* Ca6PN2Br3 (space group C2/m, monoclinic): DFT-r2SCAN E_f -1.66 eV per atom
* Cu3TaTeS3 (space group R3m, rhombohedral): DFT-r2SCAN S c-axis RMS displacement at 298 K 0.100 Å, √⟨u_⊥c²⟩ of S at 298 K 0.097 Å
* Sc3Zr4S7 (space group P-6, hexagonal): r2SCAN+rVV10 bulk elastic modulus 128 GPa
* SiP2O7 (space group P63/m), N on O's site, site 2c at 1/3 2/3 0.25, in the growth that favours it most: r2SCAN with HSE06 band edges formation energy in the 0 charge state with the Fermi level at the valence band maximum 2.39 eV, formation energy in the -1 charge state with the Fermi level at the valence band maximum 4.94 eV
* AlBN2 (space group Pm): rev-vdW-DF2 (remark: without LO-TO splitting) ω_max(Γ) 1388 cm⁻¹
* WRu2Ir (space group P4/mmm, tetragonal): MS2 E_f -0.19 eV per atom
* PaTa6Cl18 (space group R-3, rhombohedral): r2SCAN+rVV10 E_f -1.72 eV per atom
* GaAlO3 (space group R32, rhombohedral), aluminum vacancy: DFT-HSE06 trap level Et − Ev (-2/-3) 2.02 eV, trap depth Ec − Et (-2/-3) 4.01 eV
* Cu2InAlSe4 (space group I-42m, tetragonal), cobalt replacing copper, in the growth that favours it most: r2SCAN with HSE06 band edges (remark: further charges may be stable) E_form (EF at midgap) 0.09 eV
* WSnS4 (space group C2/m), sheet, 1 layer: rev-vdW-DF2 (remark: doubtful) cleavage energy Ecl 0.35 J/m2
* Ti3Cr3Si5 (space group C2/m, monoclinic): DFT-r2SCAN net magnetic moment μ 0.00 μB/atom
* ZnV4(PO4)6 (space group P-1, triclinic): r2SCAN+U atomic volume 11.5 Å³/atom
* AuSc6Se5 (space group C2/m): DFT-r2SCAN elastic constant C44 63.0 GPa, elastic constant C55 62.7 GPa, elastic constant C66 48.2 GPa, elastic constant C15 -18.1 GPa, elastic constant C25 18.8 GPa, elastic constant C35 -0.3 GPa
* PbSnTe2 (space group R-3m, rhombohedral), lead vacancy, in the growth that favours it most: r2SCAN+rVV10 with HSE06 band edges E_form (EF at midgap) -0.39 eV
* YRu2AlC (space group Cmcm, orthorhombic): DFT-r2SCAN C_abs/V of a small sphere in water (400–700 nm) 16 μm²/μm³, C_abs/V of a small sphere in water (700–1350 nm) 6.7 μm²/μm³
* InAlGaP3 (space group Cc, monoclinic): DFT-r2SCAN calculated energy gap 1.93 eV
* Ba3Pd2Al9 (space group Immm, orthorhombic): DFT-r2SCAN elastic constant C11 124 GPa, elastic constant C12 37.8 GPa, elastic constant C13 33.4 GPa, elastic constant C22 74.7 GPa, elastic constant C23 15.2 GPa, elastic constant C33 134 GPa
* Ba2H3Br (space group P-3m1, trigonal), n-type carriers: r2SCAN + spin-orbit coupling maximum S²σ/τ at room temperature 11 ×10¹⁰ W/(m K² s), maximum S²σ/τ at 600 K 35 ×10¹⁰ W/(m K² s), maximum S²σ/τ at 900 K 69 ×10¹⁰ W/(m K² s)
* GaAlS3 (space group Cc, monoclinic): DFT-r2SCAN refractive index for light polarized at θ = 62° from z and φ = 0° from x 2.195, refractive index nb (E ∥ b) 2.221, refractive index for light polarized at θ = 28° from z and φ = 180° from x 2.256
* La2RhAu3Ga4 (space group P-4m2, tetragonal): DFT-r2SCAN elastic constant C11 153 GPa, elastic constant C12 64.9 GPa, elastic constant C13 95.4 GPa, elastic constant C33 139 GPa, elastic constant C44 41.7 GPa, elastic constant C66 13.7 GPa
* K2NbSi6O15 (space group P-1): DFT-r2SCAN electron mass 7° off the [110] direction 12 m_e
* cesium hexafluoroscandate (space group P4/mnc, tetragonal): DFT-r2SCAN CBM effective mass 0.49 m_e
* Rb3Na3CdI8 (space group R-3m, rhombohedral): r2SCAN+rVV10 E_f -1.39 eV per atom
* Y2Rh2Ga (space group C2/c, monoclinic): DFT-r2SCAN E_f -0.92 eV per atom